Calculated properties

r2SCAN run on CaMnIn5 (space group P4/mmm) finished: permittivity at 633 nm (ε1) = -13, permittivity at 633 nm (ε2) = 26
r2SCAN run on Sn2HfGeN4 (space group Cm), +2% uniaxial strain along [010] finished: longest distance from Ge to its first shell of neighbours = 1.905 Å, mean transverse strain = -0.319 %
PBE+D3 run on γ-CuI (space group F-43m) finished: lattice constant a = 5.971 Å; vs experimental value: a = 6.06 Å (zincblende)
r2SCAN run on Ag₆Al (space group #139) finished: unscreened plasma energy of free electrons = 7.37 eV, least unscreened plasma energy over polarisations = 7.19 eV, plasmonic quality −ε1/ε2 at 633 nm = 1.5, sunlight absorbed by an opaque piece = 18 %, daylight through a 10 nm film = 34 %, width of hyperbolic range = 0.00 eV
r2SCAN+rVV10 run on amorphous Al28Si27K25B20 oxide (remark: a learned potential made the glass) finished: longitudinal speed of sound = 4.87 km/s, transverse speed of sound = 2.78 km/s
r2SCAN+rVV10 run on MgZnSbN3 (space group Cmc21) finished: net moment = 0.0 μB/atom
HSE06 run on Mg3Nb2O8 (space group Cmce), Li on Mg's site, site 8e at 0.25 0.13 0.25 (remark: further charges may be stable) finished: transition level above valence band (+1/0) = 0.32 eV, transition level below conduction band (+1/0) = 5.79 eV, transition level above valence band (0/-1) = 0.85 eV, transition level below conduction band (0/-1) = 5.26 eV
Boltzmann equation in r2SCAN run on Er₂Te₄O₁₁ (space group #15) finished: share of the lattice thermal conductivity that is tunnelling between modes at 300 K by the Boltzmann equation in r2SCAN = 16.42 %, ratio of the lattice thermal conductivity in r2SCAN at 300 K in the best direction to that in the worst = 2.6, lattice thermal conductivity in r2SCAN at 300 K in the worst direction = 1.37 W/(m K), mean width of the phonons, as a share of their frequency, in r2SCAN at 300 K = 2.4 %, mean lattice thermal conductivity at 300 K by the Boltzmann equation in r2SCAN = 2.56 W/(m K)
r2SCAN run on Pt₁₂Ga₃Sb (space group #123) finished: colour CIELAB (L*) = 83, colour CIELAB (a*) = 0.00, colour CIELAB (b*) = 0.00, colour CIELAB (C*) = 0.00
PBEsol run on K2AgSb (space group Cmcm), -1.5% uniaxial strain along [100] (remark: without LO-TO splitting) finished: top optical phonon = 197 cm-1
r2SCAN run on ErPt2Si (space group Pnma) finished: mean interband ε2 from 800 to 2500 nm = 23
HSE06 run on SnC₆Si (space group #156) finished: volume = 9 Å³/atom
r2SCAN run on HoPdGa (space group #62) finished: nearest neighbours (Pd–Ga) = 2.58 Å, nearest neighbours (Ho–Pd) = 2.89 Å
r2SCAN run on ScZr₉In₂ (space group #123) finished: plasma frequency = 2.55 eV, rms Fermi velocity = 2.32 ×10⁵ m/s, resistivity times mean free path = 19.8 ×10⁻¹⁶ Ω m², lowest plasma frequency = 2.20 eV, highest plasma frequency = 2.71 eV, resistivity times mean free path along best axis = 17.3 ×10⁻¹⁶ Ω m²
r2SCAN+rVV10 run on Pr₃Si₂S₈I (space group #15) finished: bulk modulus = 57 GPa
r2SCAN+U+rVV10 run on C8H16Mn3N6O16 (space group P-1) finished: bulk over shear modulus = 2.66, longitudinal sound speed = 4.80 km/s, transverse sound speed = 2.40 km/s, mean sound speed = 2.69 km/s, Debye temperature = 376 K, minimum lattice thermal conductivity = 1.2 W/(m K)
r2SCAN run on SbAs (antimony arsenide) (space group #10) finished: bulk modulus = 29 GPa
r2SCAN+rVV10 run on C₂₄H₁₂B₂N₄S₄ (space group #2) finished: hole mass (at 9° from c) = 1.1 m_e, hole mass (at 21° from [11−1]) = 9.0 m_e, hole mass (at 14° from [1−10]) = 26 m_e
a dielectric-dependent hybrid + SOC run on YLuO₃/Na₀.₅K₀.₅NbO₃ heterojunction, (001) orientation, at the in-plane lattice constant of GdScO₃ finished: hole barrier from the first layer into the second = 0.363 eV, calculated first layer's gap = 6.311 eV, calculated second layer's gap = 3.017 eV
r2SCAN run on GaOCl (gallium oxychloride) (space group #29) finished: density-of-states mass of the electrons = 0.47 mₑ, density-of-states mass of the holes = 4.30 mₑ, electrons' least distance to the next band, among the states near their edge = 2.97 eV, electron mass in the lightest direction = 0.38 mₑ, electron mass in the heaviest direction = 0.66 mₑ, distance from the electrons' edge to the other spin's = 0.00 eV
r2SCAN run on CaZrN₂ (space group #166), at T = 300 K finished: lattice thermal conductivity (a) = 15 W/(m K), lattice thermal conductivity (b) = 15 W/(m K), lattice thermal conductivity (c) = 8.6 W/(m K)
r2SCAN+rVV10 with HSE06 band edges run on HfS₂ monolayer supported on W(110) (remark: the sheet didn't stay whole; this method failed a lab check: a barrier's change between two contacts, against spectra) finished: electron barrier = 0.487 eV, hole barrier = 1.566 eV
r2SCAN + SOC run on CaLaBiTe (space group #160), electrons as charge carriers (remark: The undoped crystal's own electrons and holes change the coefficient by 10 μV/K or more up to 10¹⁸ per cm³ at 300 K, up to 10¹⁹ at 600 K and up to 10²⁰ at 900 K, and the second set's often at heavier doping and lower temperature too. Those values hang on the gap, and on giving electrons and holes the same relaxation time. r2SCAN usually makes a gap too narrow. HSE06 gives these bands a gap of 0.14 eV) finished: highest power factor over relaxation time (300 K) = 10 ×10¹⁰ W/(m K² s), highest power factor over relaxation time (600 K) = 27 ×10¹⁰ W/(m K² s), highest power factor over relaxation time (900 K) = 48 ×10¹⁰ W/(m K² s)
r2SCAN run on Li₁₃Ag₃Co₁₆C₆₄O₆₄ (space group #160) finished: volume = 17 Å³/atom